La2MgPt4Si3 (P-4m2) | r2SCAN | hull distance 14 meV/atom | atomization energy per atom 5.77 eV per atom | DOS(EF) 0.40 per eV per atom | γ_bare 9.5 mJ/(mol K²) | ρ_calc 10.3 g/cc | energy of formation including the spin-orbit interaction -1.121 eV per atom
trigonal MoMn₂Sr₃O₉ (P-3m1) | r²SCAN+U | hull distance 9 meV/atom | DOS(EF) 0.03 per eV per atom | γ_bare 1.1 mJ/(mol K²) | ρ_calc 5.56 g/cc
trigonal ScLa₆Ge₂S₁₄ (P3) | r2SCAN | hull distance 21 meV/atom | atomization energy per atom 5.32 eV per atom | DOS(EF) 0.19 per eV per atom | γ_bare 10.3 mJ/(mol K²) | ρ_calc 4.43 g/cc
hexagonal Sn₂Ga₃PdCa₃ (P-62m) | r2SCAN | hull distance 70 meV/atom | atomization energy per atom 3.45 eV per atom | DOS(EF) 0.30 per eV per atom | γ_bare 6.39 mJ/(mol K²) | ρ_calc 5.48 g/cc | energy of formation including the spin-orbit interaction -0.627 eV per atom